Calculated properties

S₂Sb₃Te₂ (C2/m) was studied in r²SCAN+rVV10, where its density ρ equals 5.52 g/cc, its E_hull (compound itself excluded from the hull) equals 119 meV per atom, its cohesive energy Ec equals 2.89 eV per atom and its DOS at EF equals 0.24 per eV per atom.
glassy Ta₀.₇₁Hf₀.₁₇Zr₀.₁₂Ox was studied in r²SCAN+rVV10 (remark: a learned potential made the glass), where its density ρ equals 7.662 g/cc, its Young's modulus equals 101.884 GPa, its ⟨CN_cation⟩ equals 5.843, its average nearest-neighbor bond length equals 2.009 Å and its ΔE_form equals -3.201 eV per atom.
Within r²SCAN, Bi₂GaO₆Tl (Pcc2) is found to have a density ρ of 8.57 g/cc, an E_hull (compound itself excluded from the hull) of 46 meV per atom and a cohesive energy Ec of 3.97 eV per atom.
Within r²SCAN+rVV10, CdMgSTe (P3m1) is found to have a density ρ of 4.33 g/cc, an E_hull (compound itself excluded from the hull) of 149 meV per atom and a cohesive energy Ec of 3.14 eV per atom.
Within r²SCAN, MnNSiTh (P4/nmm) is found to have a density ρ of 7.61 g/cc, an E_hull (compound itself excluded from the hull) of 58 meV per atom, a cohesive energy Ec of 5.70 eV per atom and a DOS at EF of 0.21 per eV per atom.
NaLuF4 (I41/amd) was studied in r²SCAN, where its density ρ equals 6.05 g/cc and its cohesive energy Ec equals 5.42 eV per atom.
amorphous Ge25Sb9Se61Te5 was studied in r²SCAN+rVV10 (remark: a learned potential made the glass), where its density ρ equals 4.524 g/cc, its Young's modulus equals 17.050 GPa, its average atomic coordination equals 2.610, its average nearest-neighbor bond length equals 2.453 Å and its ΔE_form equals -0.184 eV per atom.
Within r²SCAN, FeGaU (Amm2) is found to have a density ρ of 11.66 g/cc, an E_hull (compound itself excluded from the hull) of 123 meV per atom, a cohesive energy Ec of 4.47 eV per atom and a DOS at EF of 1.06 per eV per atom.
Within r²SCAN, BiSbSc₂Ti₂ (Cmmm) is found to have a density ρ of 6.642 g/cc, an average nearest-neighbor distance ⟨dNN⟩ of 2.893 Å, a lattice parameter a of 5.765 Å, a unit-cell parameter b of 15.54 Å and a unit cell dimension c of 5.765 Å.
Within r²SCAN+rVV10, glassy Zn₀.₄₈Al₀.₂₆In₀.₁₉Sn₀.₀₇Ox (remark: a learned potential made the glass) is found to have a density ρ of 5.275 g/cc, a Young's modulus of 105.156 GPa, a ⟨CN_cation⟩ of 4.585, an average nearest-neighbor bond length of 1.978 Å and a ΔE_form of -2.079 eV per atom.
AlGaInSb₃ (Cm) was studied in r²SCAN, where its density ρ equals 5.139 g/cc, its average nearest-neighbor distance ⟨dNN⟩ equals 2.689 Å, its lattice parameter a equals 23.09 Å, its unit-cell parameter b equals 4.445 Å, its unit cell dimension c equals 7.703 Å and its conventional unit cell angle β equals 109.4 degrees.
Within r²SCAN, Cr₂MoV₈ (C2/m) is found to have a density ρ of 6.94 g/cc.
Within r²SCAN+rVV10, glassy Ta₀.₅₈Nb₀.₃₄Ti₀.₀₈Ox (remark: a learned potential made the glass) is found to have a density ρ of 6.067 g/cc, a Young's modulus of 81.947 GPa, a ⟨CN_cation⟩ of 5.576, an average nearest-neighbor bond length of 1.952 Å and a ΔE_form of -2.967 eV per atom.
GeLi₂S₂Se₂Sn (Cm) was studied in HSE, where its density ρ equals 3.833 g/cc, its average nearest-neighbor distance ⟨dNN⟩ equals 2.389 Å, its lattice parameter a equals 8.377 Å, its unit-cell parameter b equals 9.534 Å, its unit cell dimension c equals 6.002 Å and its conventional unit cell angle β equals 129.4 degrees.
Within r²SCAN, CoPt2Zn (P4/mmm) is found to have a density ρ of 15.48 g/cc, an E_hull (compound itself excluded from the hull) of 14 meV per atom, a cohesive energy Ec of 4.74 eV per atom and a DOS at EF of 0.45 per eV per atom.
Within r²SCAN, NiCu2Al4 (I4/mmm) is found to have a density ρ of 5.050 g/cc, an average nearest-neighbor distance ⟨dNN⟩ of 2.503 Å, a lattice parameter a of 5.747 Å, a unit cell dimension c of 5.849 Å and an average Ni-site bond length (8 nearest neighbors) of 2.503 Å.